MgV₂O₆(001) with a TiSb₂(110) overlayer; r²SCAN+rVV10; shortest nearest-neighbor distance across the interface 1.96 Å; interfacial dipole energy 0.29 eV
MgV₂O₆(001) with a LaPt₂(111) overlayer; r²SCAN+rVV10; shortest nearest-neighbor distance across the interface 2.27 Å; interfacial dipole energy -1.15 eV
Bi₂Se₃(0001) with a Ni₃S₂(011̄2) overlayer; r²SCAN+rVV10; shortest nearest-neighbor distance across the interface 2.22 Å; interfacial dipole energy -0.56 eV
PtF₄(100) with a TiAl(101) overlayer; r²SCAN+rVV10; shortest nearest-neighbor distance across the interface 1.76 Å; interfacial dipole energy -5.72 eV
Fm-3m Al(111) on P-1 In4Sn3O12(001); r²SCAN+rVV10; shortest nearest-neighbor distance across the interface 1.78 Å; interfacial dipole energy -0.68 eV
ThNiSn(100) with a Ti₅Si₄(001) overlayer; r²SCAN+rVV10; shortest nearest-neighbor distance across the interface 2.33 Å; interfacial dipole energy -0.34 eV
ZnO(112̄0) with an Au(111) overlayer; r²SCAN+rVV10; shortest nearest-neighbor distance across the interface 2.39 Å; interfacial dipole energy 0.11 eV
Nb₂O₅(001) with an Ag(110) overlayer, lattice match 4; r²SCAN+rVV10; shortest nearest-neighbor distance across the interface 2.25 Å; interfacial dipole energy -0.874 eV
SrMg₂As₂(0001) with a Ti₃Al(0001) overlayer; r²SCAN+rVV10; shortest nearest-neighbor distance across the interface 2.63 Å; interfacial dipole energy 1.64 eV
c-BN(110) with a β-W(110) overlayer; r²SCAN+rVV10; shortest nearest-neighbor distance across the interface 2.08 Å; interfacial dipole energy -0.48 eV
Bi₂O₂Te(101) with a Fe(111) overlayer; r²SCAN+rVV10; shortest nearest-neighbor distance across the interface 1.83 Å
rhombohedral LaAlO₃(0001) with a PtCoO₂(0001) overlayer; r²SCAN+rVV10; shortest nearest-neighbor distance across the interface 2.01 Å; interfacial dipole energy 1.17 eV
HgCdTe₂(100) [zincblende (110)] with a PtSn₂(110) overlayer; r²SCAN+rVV10; shortest nearest-neighbor distance across the interface 2.76 Å; interfacial dipole energy -0.10 eV
ZrMo₂O₈(001) with a SrTl(110) overlayer; r²SCAN+rVV10; shortest nearest-neighbor distance across the interface 2.37 Å; interfacial dipole energy -2.14 eV
tetragonal ZrO₂(100) with a TiRe(110) overlayer; r²SCAN+rVV10; shortest nearest-neighbor distance across the interface 2.06 Å; interfacial dipole energy 2.06 eV
AlAs(110) with a TiAl₃(112) overlayer; r²SCAN+rVV10; shortest nearest-neighbor distance across the interface 2.54 Å; interfacial dipole energy -0.29 eV